Cu2 Li2 Te3 Tl1 (P-4m2) | r2SCAN | total spin moment 0.00 μB/formula unit
Fr2 Mn1 O4 Rb1 (P21/m) | r2SCAN+U | total spin moment 0.00 μB/formula unit
half-Heusler TmAuSn | LDA+U (remark: other calculations of this phase find no net moment) | total spin moment 1.60 μB/formula unit
Ca1 Cr1 F6 (Fm-3m) | SCAN | total spin moment 2.0 μB/formula unit
F6 Ni1 Pb1 (R-3) | r2SCAN (remark: other calculations of this phase find no net moment) | total spin moment 2.0 μB/formula unit
Au2 Ba1 Bi2 (P21/m) | PBE | total spin moment 0.00 μB/formula unit
TiCrFe2Ir2Al2 (P-4m2) | mBEEF (remark: not the ground state) | total spin moment 2.06 μB/formula unit
Zr6CrTe2 (P-62m) | r2SCAN | total spin moment 0.00 μB/formula unit
Ca1 Mn1 Rh1 Si2 (I-4m2) | PBEsol | total spin moment 2.28 μB/formula unit
Fe1 O8 Sn6 Zn1 (F-43m) | r2SCAN+rVV10 | total spin moment 0.00 μB/formula unit
LiErTe2 (P-421m) | r2SCAN+rVV10 (remark: 4f moments left out) | total spin moment 0.00 μB/formula unit
Rb2SiAs2 (Ibam) | r2SCAN+rVV10 | total spin moment 0.00 μB/formula unit
Fe1 S6 Ti3 (P-31c) | r2SCAN | total spin moment 2.22 μB/formula unit
Ca2 Ge1 Zn3 (Pmc21) | r2SCAN+rVV10 | total spin moment 0.00 μB/formula unit
Y3Mn6Al2 (I-42m) | PBE | total spin moment 0.00 μB/formula unit
Bi1 Li1 O2 (Ibam) | r2SCAN+rVV10 | total spin moment 0.00 μB/formula unit